First-principles data

Calculations on monoclinic Nb2NiTe2Se4 (space group C2/m, no. 12) with r²SCAN+rVV10 yield a (ρλ)_max (worst transport axis) of 366 ×10⁻¹⁶ Ω m².

With r2SCAN, we obtain for orthorhombic LaZr2F11 (space group Ibam, no. 72) a 2p-projected electron count per F site in the occupied bands of 5.5 and a centroid of the occupied F 2p PDOS (E_VBM = 0) of -1.46 eV.

Calculations on triclinic LiCa2ICl3F (space group P-1, no. 2) with r²SCAN+rVV10 yield a B0 of 17 GPa.

With r2SCAN, we obtain for Li12UN6 (space group R-3) a Vzz at the U nucleus of -3.47 ×10²¹ V/m², an asymmetry parameter of the electric field gradient at U of 0.00, a Vzz at the N nucleus of 1.28 ×10²¹ V/m², an asymmetry parameter of the electric field gradient at N of 0.29, a N NQCC (absolute value) of 0.634 MHz and a highest pure quadrupole resonance frequency of nitrogen of 0.521 MHz.

Calculations on tetragonal Sr3Cu2O4F2 (space group I4/mmm, no. 139) with r2SCAN yield a shear modulus of 47.6 GPa, a Young modulus of 124 GPa, a Poisson's ratio σ of 0.31, a mass per unit volume of 5.40 g/cm³, a hydrostatic bulk modulus of 105 GPa and a universal anisotropic index of 1.6.

Calculations on YAl3O6 (space group C2/c) with r2SCAN yield a cell volume per atom of 10.7 Å3/atom.

With r²SCAN+rVV10, we obtain for trigonal LiSrAlSb2 (space group P3m1, no. 156) an average Li Bader charge of 0.86 e, an average Sr Bader charge of 1.41 e, an average Al Bader charge of 1.61 e and an average Sb Bader charge of -1.94 e.

Calculations on tetragonal Zn2SnPbSb4 (space group I-4, no. 82) (3 GPa) with r2SCAN yield a cell volume per atom of 30.4 Å3/atom.

Calculations on hexagonal TaCrGaC (space group P63mc, no. 186) with r2SCAN yield a tantalum 5d density of states at the Fermi energy per eV per tantalum atom of 0.60, a chromium 3d density of states at the Fermi energy per eV per chromium atom of 0.49, a gallium 4s density of states at the Fermi energy per eV per gallium atom of 0.014, a gallium 4p density of states at the Fermi energy per eV per gallium atom of 0.13 and a carbon 2p density of states at the Fermi energy per eV per carbon atom of 0.066.

Calculations on tetragonal AgInSe2 with HSE06 with spin–orbit coupling yield an undoped a-axis Seebeck coefficient at 600 K of -572 uV/K, an undoped a-axis Seebeck coefficient at 900 K of -383 uV/K, an intrinsic c-axis thermopower at 600 K of -530 uV/K and an intrinsic c-axis thermopower at 900 K of -370 uV/K.

Calculations on Mn6O7F5 (space group P1) with r²SCAN+U yield a nearest-neighbour bond length d(Mn–O) of 1.79 Å and a nearest-neighbour bond length d(Mn–F) of 1.93 Å.

Calculations on rhombohedral BaAg3 (space group R-3m, no. 166) with r2SCAN yield a barium 5d density of states at the Fermi energy per eV per barium atom of 0.60 and a silver 4d density of states at the Fermi energy per eV per silver atom of 0.033.

Calculations on tetragonal TiIrRhSn (space group I-4m2, no. 119) with HISS (remark: without LO-TO splitting) yield an ω_max(Γ) of 276 cm^-1.

With r²SCAN+rVV10, we obtain for monoclinic Tl2CeAcSe4 (space group P2/m, no. 10) a heat of formation of -1.60 eV per atom.

With r2SCAN, we obtain for hexagonal NiCuAl (space group P63/mmc, no. 194) a nickel 3d density of states at the Fermi energy per eV per nickel atom of 0.50, a copper 3d density of states at the Fermi energy per eV per copper atom of 0.11 and an aluminum 3p density of states at the Fermi energy per eV per aluminum atom of 0.37.

With r2SCAN, we obtain for tetragonal Sr2AgAu4Ge3 (space group P-4m2, no. 115) a plasma frequency ωp of 4.40 eV, a root-mean-square Fermi velocity of 6.95 ×10⁵ m/s, an interconnect figure of merit ρλ of 18.5 ×10⁻¹⁶ Ω m², an ωp,min of 3.64 eV, a maximum Drude plasma frequency of 4.74 eV and a ρ × λ (best axis) of 15.8 ×10⁻¹⁶ Ω m².

Calculations on an ultrathin sheet of trigonal Hf2ZrS3Se3 (space group P31m, no. 157) (N = 3 layers) with r²SCAN+D3(BJ) yield a cleaving energy of 0.36 J m⁻².

With r²SCAN shifted to the HSE06 gap, we obtain for tetragonal Tl2ZnPdF6 (space group P4/mmm, no. 123) an ordinary refractive index at 589 nm of 2.02 and a n (E ∥ c, λ = 589 nm) of 1.85.

With HSE06, we obtain for Li2MnP4O12 (space group Pnma) a theoretical min. direct gap of 5.74 eV.

Calculations on mobile holes (h⁺) in bixbyite In2O3 with r²SCAN with spin–orbit coupling (remark: The holes are so heavy that they may hop rather than move in bands, which the calculation assumes) yield a (S²σ/τ)_max at T = 300 K of 21 ×10¹⁰ W/(m K² s), a (S²σ/τ)_max at T = 600 K of 25 ×10¹⁰ W/(m K² s) and a (S²σ/τ)_max at T = 900 K of 24 ×10¹⁰ W/(m K² s).

Calculations on Cr_Ge in tetragonal Ca4GeP4 (space group P42/nmc, no. 137) (Δμ at the growth limit of lowest defect ΔHf) with r²SCAN with HSE06 band edges (remark: further charges may be stable) yield a formation energy with the Fermi level at midgap of 0.17 eV.

With r2SCAN, we obtain for monoclinic Mg2Pd2Zn3 (space group C2/m, no. 12) a cell volume per atom of 15.2 Å3/atom.

With r²SCAN+SOC, we obtain for rhombohedral YTiP2 (space group R-3m, no. 166) a heat of formation of -1.50 eV per atom.

Calculations on cubic Co2MnSi(110) grown on orthorhombic Sb2S3(100) with r²SCAN+rVV10 (remark: this method failed a lab check: work of separation) yield an ideal work of separation (W_sep) of 1.96 J m⁻².